{"compound": "pyrochlore La2Ir2O7", "method": "DFT (r2SCAN)", "energy above the convex hull [meV/atom]": 22, "atomization energy per atom [eV per atom]": 6.02, "N(E_F) [per eV per atom]": 0.38, "γ_band [mJ/(mol K²)]": 9.9, "D_calc [g/cm^3]": 8.90, "SOC-corrected formation energy [eV per atom]": -2.232}
{"compound": "BaAg3Sb2", "space_group": "P-3m1", "method": "r²SCAN+rVV10", "energy above the convex hull [meV/atom]": 89, "atomization energy per atom [eV per atom]": 3.28, "N(E_F) [per eV per atom]": 0.51, "γ_band [mJ/(mol K²)]": 7.20, "D_calc [g/cm^3]": 7.62, "SOC-corrected formation energy [eV per atom]": -0.399}
{"compound": "Ni2PdAsTe", "space_group": "P2_1/m, No. 11", "method": "DFT (r2SCAN)", "energy above the convex hull [meV/atom]": 29, "atomization energy per atom [eV per atom]": 3.99, "N(E_F) [per eV per atom]": 0.56, "γ_band [mJ/(mol K²)]": 6.60, "D_calc [g/cm^3]": 8.42, "SOC-corrected formation energy [eV per atom]": -0.274}
{"compound": "La6Ag3N", "space_group": "P2_1/c, No. 14", "method": "DFT (r2SCAN)", "energy above the convex hull [meV/atom]": 76, "atomization energy per atom [eV per atom]": 4.11, "N(E_F) [per eV per atom]": 0.86, "γ_band [mJ/(mol K²)]": 20.2, "D_calc [g/cm^3]": 6.61}
{"compound": "LaFeN3", "space_group": "P-1, No. 2", "method": "DFT (r2SCAN)", "energy above the convex hull [meV/atom]": 150, "atomization energy per atom [eV per atom]": 5.26, "N(E_F) [per eV per atom]": 0.07, "γ_band [mJ/(mol K²)]": 0.85, "D_calc [g/cm^3]": 5.94}
{"compound": "Zr2Mn3Si4", "space_group": "P2_1/c, No. 14", "method": "DFT (r2SCAN)", "energy above the convex hull [meV/atom]": 17, "atomization energy per atom [eV per atom]": 5.04, "N(E_F) [per eV per atom]": 0.50, "γ_band [mJ/(mol K²)]": 10.71, "D_calc [g/cm^3]": 5.73}
{"compound": "CaLa3Y2Te6", "space_group": "C2/m, No. 12", "method": "r²SCAN+rVV10", "energy above the convex hull [meV/atom]": 22, "atomization energy per atom [eV per atom]": 4.96, "N(E_F) [per eV per atom]": 0.60, "γ_band [mJ/(mol K²)]": 17.0, "D_calc [g/cm^3]": 6.12, "SOC-corrected formation energy [eV per atom]": -1.739}
{"compound": "Zr3Ir2Si3", "space_group": "Cmcm, No. 63", "method": "DFT (r2SCAN)", "energy above the convex hull [meV/atom]": 41, "atomization energy per atom [eV per atom]": 6.77, "N(E_F) [per eV per atom]": 0.59, "γ_band [mJ/(mol K²)]": 11.12, "D_calc [g/cm^3]": 9.26, "SOC-corrected formation energy [eV per atom]": -1.100}
{"compound": "Pa2GeAs3", "space_group": "P-4m2", "method": "DFT (r2SCAN)", "energy above the convex hull [meV/atom]": 0.0, "atomization energy per atom [eV per atom]": 5.18, "N(E_F) [per eV per atom]": 0.53, "γ_band [mJ/(mol K²)]": 7.56, "D_calc [g/cm^3]": 9.63, "SOC-corrected formation energy [eV per atom]": -0.998}
{"compound": "Rb2PuZrSe4", "space_group": "P2/m, No. 10", "method": "r²SCAN+rVV10", "energy above the convex hull [meV/atom]": 28, "atomization energy per atom [eV per atom]": 4.44, "γ_band [mJ/(mol K²)]": 8.16, "D_calc [g/cm^3]": 5.83, "SOC-corrected formation energy [eV per atom]": -1.661}
{"compound": "SrAgSb2", "space_group": "P4/nmm", "method": "r²SCAN+rVV10", "energy above the convex hull [meV/atom]": 72, "atomization energy per atom [eV per atom]": 3.26, "N(E_F) [per eV per atom]": 0.57, "γ_band [mJ/(mol K²)]": 5.32, "D_calc [g/cm^3]": 6.60, "SOC-corrected formation energy [eV per atom]": -0.588}
{"compound": "ErAsSe", "space_group": "Pnma, No. 62", "method": "DFT (r2SCAN)", "energy above the convex hull [meV/atom]": 0.0, "N(E_F) [per eV per atom]": 0.008, "γ_band [mJ/(mol K²)]": 0.057, "D_calc [g/cm^3]": 8.18}
{"compound": "ScPd2Zn", "space_group": "Fm-3m, No. 225", "method": "DFT (r2SCAN)", "energy above the convex hull [meV/atom]": 14, "atomization energy per atom [eV per atom]": 4.22, "N(E_F) [per eV per atom]": 0.56, "γ_band [mJ/(mol K²)]": 5.32, "D_calc [g/cm^3]": 8.52}
{"compound": "Ag2Zn2Sn", "space_group": "P4/mbm, No. 127", "method": "DFT (r2SCAN)", "energy above the convex hull [meV/atom]": 138, "atomization energy per atom [eV per atom]": 2.29, "N(E_F) [per eV per atom]": 0.32, "γ_band [mJ/(mol K²)]": 3.75, "D_calc [g/cm^3]": 8.49, "SOC-corrected formation energy [eV per atom]": 0.100}
{"compound": "half-Heusler YAuPb", "method": "DFT (r2SCAN)", "energy above the convex hull [meV/atom]": 0.0, "atomization energy per atom [eV per atom]": 4.28, "N(E_F) [per eV per atom]": 0.03, "γ_band [mJ/(mol K²)]": 0.24, "D_calc [g/cm^3]": 10.43, "SOC-corrected formation energy [eV per atom]": -0.843}
{"compound": "ordered Ba0.5Sr0.5PdAs", "space_group": "P-3m1, No. 164", "method": "r²SCAN+rVV10", "energy above the convex hull [meV/atom]": 4, "atomization energy per atom [eV per atom]": 4.27, "N(E_F) [per eV per atom]": 0.65, "γ_band [mJ/(mol K²)]": 4.59, "D_calc [g/cm^3]": 6.62}